DFT results

formula	space group	method	remark	result
intermetallic Ti₆Pd₅Au	Cmmm	r2SCAN	-	unit cell volume 375.6 Å³; number of formula units Z 2; volume per atom 15.65 Å³
RbNbF₃ (rubidium niobium fluoride)	Pm3̄m	PBE+rVV10L	doubtful: a missing or small moment may come from starting with too little spin, or none	conventional cell volume (5 atoms) 81.63 Å³; volume per atom 16.33 Å³
Hf5ZrO3	P31m	vdW-DF	-	conventional cell volume 145.2 Å³; number of formula units Z 1; volume per atom 16.13 Å³
AuInSn2	P-3m1	PET-OMAD-S (machine-learned potential)	-	unit-cell volume 102.4 Å³; number of formula units Z 1